crystal  space group  system  functional  result
V2ZnN  P63/mmc  -  r2SCAN meta-GGA  elastic stiffness C11 343 GPa; elastic stiffness C12 69.2 GPa; elastic stiffness C13 106 GPa; elastic stiffness C33 282 GPa; elastic stiffness C44 113 GPa
Ni2In-type BaH₂  -  conduction-band electrons  r2SCAN + SOC  thermopower at 600 K for a doping level of 1e+18 cm⁻³ -601 μV K⁻¹; thermopower at 600 K for a doping level of 1e+19 cm⁻³ -404 μV K⁻¹; thermopower at 600 K for a doping level of 1e+20 cm⁻³ -214 μV K⁻¹; thermopower at 600 K for a doping level of 1e+21 cm⁻³ -71 μV K⁻¹